Calculations on the hafnium tin fluoride HfSn2F8 (space group C2/m) with derived from the RPA on formation and cohesion (on r2SCAN's orbitals) yield a formation energy per F atom by the RPA of -4.16 eV.